Formula & Symmetry & Case & Functional & Remark & Result \\
\hline
orthorhombic FeB & Cmcm & - & r2SCAN & - & imaginary part of the interband dielectric function at 0.5 eV 41; imaginary part of the interband dielectric function at 0.75 eV 33; imaginary part of the interband dielectric function at 1 eV 24; imaginary part of the interband dielectric function at 1.25 eV 21; imaginary part of the interband dielectric function at 1.5 eV 18; imaginary part of the interband dielectric function at 2 eV 16 \\
monoclinic La6BiSe3S2 & C2/m & - & r²SCAN+rVV10 & - & wavelength of the reflectance dip 630 nm; reflectance R(λ_dip) 17 % \\
triclinic RuW2Se4 & P-1 & - & r2SCAN & - & mean atomic volume 22 Å3/atom \\
orthorhombic Ca4As3 & Pbam & substitutional S impurity at the As site, Wyckoff site 8i, x = 0.16, y = 0.18, z = 0.23 & r²SCAN+rVV10 with HSE06 band edges & further charges may be stable & ZPL (h⁺ capture at q = 0) 0.85 eV; E_rel (h⁺ capture at q = 0) 0.54 eV; mean phonon energy of the q → q + 1 hole-capture transition with q = 0 22 meV; lower limit of the Huang-Rhys parameter for hole capture at q = 0 24.2; classical activation barrier to radiationless hole capture at a centre of charge 0 0.05 eV \\
triclinic BaV8O21 & P-1 & substitutional K impurity at the Ba site, at the chemical potential limit most favorable to the defect & r²SCAN with HSE06 band edges & - & formation energy (charge +1, Fermi level at VBM) 1.58 eV; formation energy (charge -1, Fermi level at VBM) 2.73 eV \\
Ca6Al2N & C2/m & - & MACE-MPA-0 (machine-learned potential) & - & mean atomic volume 28 Å3/atom \\
trigonal RbFe(SO4)2 & P-3 & at 300 kelvin & r²SCAN+U & - & phonon frequency below which 50% of the heat is carried for a grain size of 100 nm 69 1/cm; phonon frequency below which 90% of the heat is carried for a grain size of 100 nm 296 1/cm \\
orthorhombic InGa2Si & Pmmm & - & SevenNet-l3i5 (machine-learned potential) & doubtful: it relaxed to a cell whose proportions differ from the given one's by over 8% & mean atomic volume 21 Å3/atom \\
monoclinic Sc2Se3 & C2/m & at 300 kelvin & r2SCAN & - & κ_L along a in a single 100 nm grain 3.2 W/mK; intragrain lattice thermal conductivity along b for a grain size of 100 nm 3.0 W/mK; c-axis lattice thermal conductivity of a single 100 nm grain 2.4 W/mK \\
non-crystalline gallium-oxygen (40 at.% Ga and 60 at.% O) & - & substitutional S impurity at the Ga site & HSE06 & this method failed its lab check; a learned potential made the glass; often metastable & site-to-site standard deviation of the ε(+3/+2) transition level relative to the valence band maximum 0.36 eV; site-to-site standard deviation of the ε(+1/0) transition level relative to the valence band maximum 0.37 eV \\
MnPtNi2N & P4/mmm & Cu substituting for Mn, 1 in 8 & PBEsol & doubtful: it relaxed to a cell whose proportions differ from the given one's by over 8% & electronic density of states near the Fermi level (within about 0.4 eV) 0.997 states/eV per atom; spin polarisation near the Fermi level -1.44 %; net magnetic moment of the simulation cell (spin only) 3.973 μB; highest spin moment of any atom 2.712 μB \\
hexagonal Zr6RhAl2 & P-62m & - & r2SCAN & - & zirconium 4d occupation number per atom 3.0; E_F-referenced center of mass of the occupied Zr 4d partial DOS -1.51 eV; rhodium 4d occupation number per atom 8.2; E_F-referenced center of mass of the occupied Rh 4d partial DOS -3.31 eV; aluminum 3p occupation number per atom 2.4; E_F-referenced center of mass of the occupied Al 3p partial DOS -1.96 eV \\
orthorhombic Mg6GaBi & Amm2 & - & r2SCAN & - & imaginary part of the interband dielectric function at 0.5 eV 146; imaginary part of the interband dielectric function at 0.75 eV 89; imaginary part of the interband dielectric function at 1 eV 74; imaginary part of the interband dielectric function at 1.25 eV 52; imaginary part of the interband dielectric function at 1.5 eV 35; imaginary part of the interband dielectric function at 2 eV 26 \\
tetragonal Pd5CuZnH3 & I4mm & - & r²SCAN+rVV10 & - & calculated energy gap 0.0 eV \\
orthorhombic Ca2ZnAs2 & Cmc21 & at 300 kelvin & r2SCAN & - & lattice heat conductivity 2.4 W/mK; lattice thermal conductivity κ_pure of isotopically pure material 2.5 W/mK; lattice thermal conductivity κ_L for 100 nm grains 1.8 W/mK; lattice contribution to the thermal diffusivity 1.5 mm²/s; C_V/V 1.66 MJ/(m³ K); specific-heat-weighted anharmonic phonon linewidth in percent of frequency 1.7 \\
tetragonal Sc2Rh4InAl & P4/mmm & (101) facet, terminated by a half-occupied layer of Sc over Rh & r2SCAN & - & work function 3.1 eV \\
triclinic ZnVP2O7 & P-1 & - & r²SCAN+U & - & electron effective mass m_n* (density of states) 0.53 m_e; conduction band effective density of states N_c at room temperature 9.8e+18 per cm³; E(next same-spin CB) − E(lowest CB) 1.49 eV; hole DOS mass m_dh 35 m_e; N_v at room temperature 5.2e+21 per cm³; energy separation to the next valence band of the same spin 0.04 eV \\
YRhAl5 & P4/mmm & neutral Al vacancy (12-fold site), 56-atom cell & r2SCAN & - & mean outward relaxation of the nearest neighbours around the defect 0.006 angstrom; maximum change in position of a host atom 0.039 angstrom \\
orthorhombic Na3AgO2 & Ibam & substitutional Ho impurity at the Na site, Wyckoff site 4a, (x, y, z) = (0, 0, 0.25), atomic chemical potentials minimizing the defect formation energy & r²SCAN with HSE06 band edges & further charges may be stable & formation energy for E_F in the middle of the band gap 3.61 eV \\
BaMgO2 & P4/mmm & - & PBEsol & - & mean atomic volume 16 Å3/atom \\
triclinic Ti2SiS5 & P-1 & - & r²SCAN+rVV10 & - & volumetric mass density 3.03 g/cm3; decomposition energy (negative if stable) 68 meV/atom; cohesive energy per atom 5.01 eV per atom; electronic density of states at the Fermi level N(E_F) 0.16 per eV per atom \\
MgNb2O6 & Pbcn & at 300 K & r2SCAN & - & third- to second-order force ratio F_3/F_2 in percent at classical thermal displacements 14; percentage share of four-phonon interactions in the scattering of heat-conducting phonons 3; coherence contribution to lattice thermal conductivity in percent 10 \\
rhombohedral Ga3Al5P7As & R3m & biaxially strained by +0.75% in the (0001) plane & HSE06 & - & mean atomic volume 21 Å3/atom \\
monoclinic SbAsTe3 & C2/m & - & r²SCAN + spin-orbit coupling & - & energy separation of the spin-split valence bands 0.00 meV; linear-in-k valence-band spin-splitting parameter 0.00 eV Å; spin splitting of the conduction band 0.00 meV; conduction band spin splitting parameter α_c 0.00 eV Å \\
monoclinic Ag3BiCd2O6 & C2/m & Cd antisite on the Bi site, host decomposition products as atomic reservoirs & r²SCAN with HSE06 band edges & further charges may be stable & formation energy for E_F in the middle of the band gap 3.61 eV \\
tetragonal LiAuO2 & I4122 & - & r2SCAN & - & distance to the convex hull 17 meV/atom; cohesive energy per atom 3.68 eV per atom; volumetric mass density 8.34 g/cm3; formation energy E_f calculated with spin–orbit coupling (SOC) -1.031 eV per atom \\
TbHoO2(OH)2 & Pm & - & r2SCAN & - & minimum oxygen–hydrogen bond distance d_min 0.96 angstrom; minimum holmium–oxygen bond distance d_min 2.25 angstrom; minimum terbium–oxygen bond distance d_min 2.27 angstrom \\
HfAuZn & P-6m2 & - & PET-OMat-S (machine-learned potential) & - & E_f -0.4 eV per atom \\
orthorhombic CaMnN2 & Pnma & - & r2SCAN & - & volume dependence of the magnetic moment, ∂ln m/∂ln V 2.30; bulk modulus under hydrostatic loading 93.6 GPa \\
rhombohedral Ba3In(BO3)3 & R-3 & n-type conduction & r²SCAN + spin-orbit coupling & - & thermoelectric power (TEP) at 900 K with doping of 1e+18 per cubic centimetre -581 μV/K; thermoelectric power (TEP) at 900 K with doping of 1e+19 per cubic centimetre -384 μV/K; thermoelectric power (TEP) at 900 K with doping of 1e+20 per cubic centimetre -194 μV/K; thermoelectric power (TEP) at 900 K with doping of 1e+21 per cubic centimetre -33 μV/K \\
triclinic LiMgBO3 & P-1 & - & r2SCAN & without LO-TO splitting & highest-frequency Γ mode without LO–TO splitting 1272 1/cm \\
polar orthorhombic ZrO2 & - & substitutional Pt impurity at the Zr site & DD-RSH-CAM & - & PL FWHM (300 K, hole capture, initial charge -1) 0.79 eV \\